Compound, Symmetry, Functional, Remark, B/G ratio, Longitudinal sound velocity vL [km s⁻¹], Transverse sound velocity [km s⁻¹], Average sound velocity [km s⁻¹], TD [K], Amorphous limit of the lattice thermal conductivity [W/m·K]
Pd3Pt2Au, P4/mmm, DFT (r2SCAN), "metallic, and in good metals electrons carry most of the heat", 3.77, 4.11, 1.82, 2.05, 245, 0.69